Q: What does r2SCAN+rVV10 with HSE06 band edges give for the CaCd2P2(0001)/Cu2ZnSiS4(010) heterojunction?
A: The valence band discontinuity ΔEv (positive if higher in CaCd2P2) is 1.20 eV and the conduction band discontinuity ΔEc (positive if higher in CaCd2P2) is 0.12 eV.

Task: estimate the r2SCAN+rVV10 with HSE06 band edges result for P-3m1 La2O3(0001) on I4/mmm Ba2HfS4(001).
Answer: valence band discontinuity ΔEv (positive if higher in La2O3) -1.11 eV and conduction band discontinuity ΔEc (positive if higher in La2O3) 2.54 eV

Task: estimate the r2SCAN+rVV10 result for P-4m2 AlInP2(112) [zincblende (110)] on P-4m2 InGaP2(100) [zincblende (110)], fit 4 (remark: not checked against measurements).
Answer: valence band discontinuity ΔEv (positive if higher in AlInP2) -0.27 eV and conduction band discontinuity ΔEc (positive if higher in AlInP2) 0.15 eV

Q: What does r2SCAN+rVV10 with HSE06 band edges give for the Na2PtO2(010)/MgSb2O6(100) heterojunction, lattice match 2?
A: The valence band discontinuity ΔEv (positive if higher in Na2PtO2) is 2.70 eV and the conduction band discontinuity ΔEc (positive if higher in Na2PtO2) is 2.61 eV.

Task: estimate the r2SCAN+rVV10 with HSE06 band edges result for the SrO2(001)/Cu2CdSiTe4(110) heterojunction.
Answer: valence band discontinuity ΔEv (positive if higher in SrO2) -1.90 eV and conduction band discontinuity ΔEc (positive if higher in SrO2) 1.66 eV

Q: What does r2SCAN+rVV10 with HSE06 band edges give for the SrZnO2(001)/ilmenite-type CaSnO3(0001) heterojunction?
A: The valence band discontinuity ΔEv (positive if higher in SrZnO2) is 0.695 eV and the conduction band discontinuity ΔEc (positive if higher in SrZnO2) is -0.253 eV.

Q: What does r2SCAN+rVV10 with HSE06 band edges give for the BaZrO3(110)/PbF2(110) heterojunction, lattice match 2?
A: The valence band discontinuity ΔEv (positive if higher in BaZrO3) is 1.10 eV and the conduction band discontinuity ΔEc (positive if higher in BaZrO3) is 0.353 eV.

Q: What does r2SCAN+rVV10 with HSE06 band edges give for the hexagonal BN(0001)/Ge(111) heterojunction?
A: The valence band discontinuity ΔEv (positive if higher in BN) is -2.71 eV and the conduction band discontinuity ΔEc (positive if higher in BN) is 2.13 eV.

Task: estimate the r2SCAN+rVV10 with HSE06 band edges result for the cubic CdSe(110)/cubic CuI(110) heterojunction.
Answer: valence band discontinuity ΔEv (positive if higher in CdSe) -0.621 eV and conduction band discontinuity ΔEc (positive if higher in CdSe) -1.79 eV

Task: estimate the r2SCAN+rVV10 with HSE06 band edges result for the RuSi(100)/Si2CN4(100) heterojunction.
Answer: valence band discontinuity ΔEv (positive if higher in RuSi) 2.28 eV and conduction band discontinuity ΔEc (positive if higher in RuSi) -2.79 eV

Task: estimate the r2SCAN+rVV10 with HSE06 band edges result for the SrH2(100)/SrBr2(100) heterojunction.
Answer: valence band discontinuity ΔEv (positive if higher in SrH2) 1.99 eV and conduction band discontinuity ΔEc (positive if higher in SrH2) 0.69 eV

Q: What does r2SCAN+rVV10 with HSE06 band edges give for the K2Se(111)/ErAuSn(110) heterojunction (remark: 4f levels left out)?
A: The valence band discontinuity ΔEv (positive if higher in K2Se) is -2.65 eV and the conduction band discontinuity ΔEc (positive if higher in K2Se) is 0.288 eV.

Q: What does r2SCAN+rVV10 with HSE06 band edges give for the HfO2(010) (Pbca)/Sr2B2O5(101) heterojunction?
A: The valence band discontinuity ΔEv (positive if higher in HfO2) is 0.80 eV and the conduction band discontinuity ΔEc (positive if higher in HfO2) is 0.64 eV.

Task: estimate the r2SCAN+rVV10 with HSE06 band edges result for the Mg2Ge(110)/SnO2(110) heterojunction.
Answer: valence band discontinuity ΔEv (positive if higher in Mg2Ge) 3.51 eV and conduction band discontinuity ΔEc (positive if higher in Mg2Ge) 1.08 eV

Task: estimate the r2SCAN+rVV10 with HSE06 band edges result for the AlF3(0001)/BaSiO3(001) heterojunction.
Answer: valence band discontinuity ΔEv (positive if higher in AlF3) -4.61 eV and conduction band discontinuity ΔEc (positive if higher in AlF3) -0.32 eV

Task: estimate the r2SCAN+rVV10 with dielectric-dependent hybrid r2SCAN band edges result for the CdZnTe2(100) [zincblende (110)]/InGaSb2(100) [zincblende (110)] heterojunction (remark: not checked against measurements).
Answer: valence band discontinuity ΔEv (positive if higher in CdZnTe2) -0.91 eV and conduction band discontinuity ΔEc (positive if higher in CdZnTe2) 0.85 eV